Computed values

Compound	Space group	System	Functional	Remark	Result
CaYCuTeSe2	Cmcm, #63	V_Y defect, under the most favorable growth conditions for the defect	r2SCAN+rVV10 with HSE06 band edges	further charges may be stable	formation energy with Fermi level in mid gap 1.67 eV
ZrPtNi4	F-43m	neutral Ni vacancy, 24-atom cell, from the pure elements	r²SCAN	-	formation energy 1.19 eV
ScFeRh2Sb2	Pmn21, #31	-	r2SCAN + spin-orbit coupling	-	orbital moments (spins along a, Fe) 0.074 μB
Pd5HgAs	P4/mmm, #123	-	PBEsol + spin-orbit coupling	-	highest phonon energy 32 meV
Sr2ZnGa2	C2/m, #12	-	r²SCAN	-	nearest neighbours (Ga–Ga) 2.53 Å; nearest neighbours (Zn–Ga) 2.66 Å; nearest neighbours (Sr–Zn) 3.21 Å; nearest neighbours (Sr–Ga) 3.23 Å
Al5P2As2Sb	Imm2	-	PET-OMAD-S (machine-learned potential)	-	volume 22.9 Å³/atom
AlNSeBr3	P21/c	-	r2SCAN+rVV10	-	quadrupole coupling size (N) 2.58 MHz; highest NQR line (N) 2.09 MHz; field gradient Vzz (Se) -43.5 ×10²¹ V/m²; field gradient's asymmetry (Se) 0.86
Rb5TaS4F2	Amm2, #38	-	r2SCAN+rVV10	-	mean Bader basin volume (Rb) 28.3 Å³; mean Bader basin volume (Ta) 15.0 Å³; mean Bader basin volume (S) 40.2 Å³; mean Bader basin volume (F) 19.3 Å³
scandium nickel borocarbide	I4/mmm, #139	-	r²SCAN	-	field gradient Vzz (Sc) 3.07 ×10²¹ V/m²; field gradient's asymmetry (Sc) 0.00; quadrupole coupling size (Sc) 16.4 MHz; highest NQR line (Sc) 3.51 MHz; field gradient Vzz (Ni) 2.88 ×10²¹ V/m²; field gradient's asymmetry (Ni) 0.00
Ag2InSiTe4	Fmm2, #42	-	r2SCAN+rVV10	metallic, and in good metals electrons carry most of the heat	bulk over shear modulus 3.31; longitudinal sound speed 3.14 km/s; transverse sound speed 1.46 km/s; mean sound speed 1.64 km/s; Debye temperature 155 K; minimum lattice thermal conductivity 0.34 W/(m K)
Mg3MoN4 (100)	C2, #5	-	r²SCAN	-	surface energy 1.05 J/m2
GaAlBr4	Pnna	-	r2SCAN+rVV10 shifted to the HSE06 gap	-	refractive index at long wavelengths 1.97; electronic permittivity 3.86; refractive index at 589 nm 2.03; birefringence at long wavelengths 0.035; birefringence at 589 nm 0.038; Abbe number 21
Sn5Te6	R-3m, #166	-	HSE06+D3	without scattering by electrons; metallic, and in good metals electrons carry most of the heat; the lattice part leaves out scattering by electrons, so may be too high	electronic thermal conductivity by Wiedemann Franz at 300 K (r2SCAN) 6.70 W/(m K); mean lattice thermal conductivity with one isotope of each element at 300 K by the Boltzmann equation in HSE06 2.67 W/(m K)
MnAlW2O8	P-1	-	r2SCAN+U	-	formation energy -2.39 eV/atom
Ba2Cu2Cd2S5	C2/m, #12	-	r²SCAN	-	electron Frohlich coupling 1.18; electron polaron binding 30 meV; electron polaron mass 0.34 m_e; hole Frohlich coupling 2.08; hole polaron binding 55 meV; hole polaron mass 1.4 m_e
LuNaSSe	R-3m	-	PBEsol	-	calculated smallest direct gap 2.567 eV